Formula; Space group; Case; Method; Calculated band gap [eV]
GaB₂P₃; P3m1; -0.8% equibiaxial strain in (0001); LDA; 0.00